Computed values

compound & symmetry & case & theory & computed electronic band gap [eV] & measured \\
\hline
YLa$_{2}$Mg & I-4m2 & - & hybrid DFT (HSE06) & 0.00 & - \\
KPbC$_{2}$O$_{6}$ & C2/c & - & hybrid DFT (HSE06) & 0.00 & - \\
La$_{2}$H$_{2}$ICl$_{3}$ & P3m1 & - & hybrid DFT (HSE06) & 4.53 & - \\
Rb$_{2}$SiH$_{6}$ & Fm-3m & -1% biaxial strain parallel to (111) & mTASK & 6.94 & - \\
Nb$_{3}$SrBa$_{4}$O$_{12}$ & Im-3m & - & hybrid DFT (HSE06) & 0.00 & - \\
ordered Mg$_{0.5}$Hg$_{0.5}$Te & I-42d & - & hybrid DFT (HSE06) & 1.63 & - \\
HfSeTe & P3m1 & +3% equibiaxial strain in (0001), other strain components zero & HSE06+D3(BJ) & 0.52 & - \\
PdK$_{2}$Se$_{2}$ & Cmc2$_{1}$ & - & MS-B86bl & 1.29 & - \\
Mn$_{2}$Tl$_{3}$NaCl$_{8}$ & P-3m1 & - & hybrid DFT (HSE06) & 4.78 & - \\
RuNi$_{3}$La$_{4}$Si$_{4}$ & P-4m2 & - & hybrid DFT (HSE06) & 0.00 & - \\
4H-ZnS & P63mc & +5.4% shear strain between [0001] and [1-100] & hybrid DFT (HSE06) & 3.22 & unstrained ZnS (4H, P63mc): band gap 3.85 eV \\
GaPtCa & P-6m2 & - & HISS & 0.00 & - \\